Q: What does r2SCAN meta-GGA give for L12 Pt$_{3}$Sn (Pm-3m, no. 221)?
A: The volume of the conventional unit cell (4 atoms) is 65.44 Å³ and the volume per atom is 16.36 Å³.

Q: What does r2SCAN meta-GGA give for BaLaCuSe3 (Cmcm)?
A: The volume of the conventional unit cell is 674.9 Å³, the number of atoms in the cell is 24 and the volume per atom is 28.12 Å³.

Q: What does rev-vdW-DF2 give for Ge2SbAsTe5 (P3m1)?
A: The volume of the conventional unit cell is 259.3 Å³, the number of formula units Z is 1 and the volume per atom is 28.81 Å³.

Task: estimate the PET-OMat-S (machine-learned potential) result for rhombohedral FeAu$_{2}$CdZn$_{4}$ (R-3m, no. 166).
Answer: volume of the conventional unit cell (hexagonal axes) 381.8 Å³ and number of atoms in the cell 24

Q: What does r2SCAN meta-GGA give for YNi6Zn6 (Immm)?
A: The volume of the conventional unit cell (26 atoms) is 341.4 Å³ and the volume per atom is 13.13 Å³.

Task: estimate the GGA-PBEsol result for Ba4ZnIn (P4/mmm).
Answer: volume of the conventional unit cell 254.8 Å³ and number of formula units Z 1

Task: estimate the GGA-PBEsol result for In5AlP4Sb2 (P3m1).
Answer: volume of the conventional unit cell 328.2 Å³ and number of atoms in the cell 12

Q: What does r2SCAN meta-GGA give for ThHg3 (Fm-3m)?
A: The volume of the conventional unit cell (16 atoms) is 393.8 Å³.

Task: estimate the HSE06 hybrid DFT result for monoclinic FeCo$_{2}$Pt$_{3}$ (Cm, no. 8).
Answer: volume of the conventional unit cell (12 atoms) 168.0 Å³ and volume per atom 14.00 Å³

Q: What does r2SCAN+D3(BJ)-ATM give for CdHgZn2Te4 (R3m)?
A: The volume of the conventional unit cell (hexagonal axes) is 754.7 Å³ and the number of formula units Z is 3.

Task: estimate the SevenNet-l3i5 (machine-learned potential) result for trigonal Pd$_{2}$TeSe$_{6}$ (P-31m, no. 162).
Answer: volume of the conventional unit cell (Z = 1) 199.4 Å³

Task: estimate the GGA-PBEsol result for orthorhombic Zr$_{4}$Co$_{2}$FeNiIn$_{2}$ (Amm2, no. 38).
Answer: volume of the conventional unit cell 330.2 Å³ and number of atoms in the cell 20

Task: estimate the r2SCAN meta-GGA result for tetragonal In$_{4}$SbAsBi$_{2}$ (I-4, no. 82).
Answer: volume of the conventional unit cell 559.3 Å³ and number of atoms in the cell 16

Q: What does GGA-PBEsol give for rhombohedral TaNb$_{2}$WO$_{6}$ (R3, no. 146)?
A: The volume of the conventional unit cell (hexagonal axes) is 333.5 Å³ and the number of formula units Z is 3.

Task: estimate the r2SCAN+D3(BJ) result for tetragonal CuGaSb (I4mm, no. 107).
Answer: volume of the conventional unit cell (Z = 2) 111.6 Å³

Q: What does vdW-DF2 give for rhombohedral ZnZr$_{2}$N (R3m, no. 160)?
A: The volume of the conventional unit cell (hexagonal axes, 12 atoms) is 209.6 Å³.